| crystal | symmetry | functional | result |
|---|---|---|---|
| cubic NaBaSb | F-43m, cubic | vdW-DF-C09 | cell volume 477.9 Å³; number of formula units Z 4 |
| CaF2-type PtAl2 | - | MEAM (force field) | conventional cell volume (Z = 4) 211.4 Å³ |
| rhombohedral AlBSb2 | R3m, rhombohedral | r2SCAN | unit-cell volume (hexagonal axes) 285.9 Å³; number of formula units Z 3; volume per atom 23.83 Å³ |
| tetragonal Hg4ZnTe5 | I-4m2, tetragonal | PET-OMAD-S (machine-learned potential) | unit cell volume 664.5 Å³; number of formula units Z 2 |
| Mn2Ni2SbAs | P-4m2 | r2SCAN | cell volume V 95.28 Å³; number of formula units Z 1 |
| cubic Cu3PS4 | P-43m, cubic | PET-OMAD-S (machine-learned potential) | volume of the unit cell 134.0 Å³; number of atoms in the cell 8 |
| Ag5NO4Se | P4/nmm | r2SCAN | cell volume (22 atoms) 323.6 Å³; volume per atom 14.71 Å³ |
| orthorhombic MgSnO3 | Cmcm, orthorhombic | HSE06 | cell volume 215.7 Å³; number of formula units Z 4 |